DFT results

| formula | space group | theory | volume of the conventional unit cell (hexagonal axes) [Å³] | number of atoms in the cell | volume per atom [Å³] |
|---|---|---|---|---|---|
| K4Cl3Br | R-3m, #166 | DFT (PBEsol) | 757.2 | 24 | 31.55 |